Computed values

Q: What does DFT-r2SCAN give for tetragonal AlIn8Mg2 in No. 123?
A: The bulk resistivity times mean free path along the axis where the product is largest is 12.0 ×10⁻¹⁶ Ω m².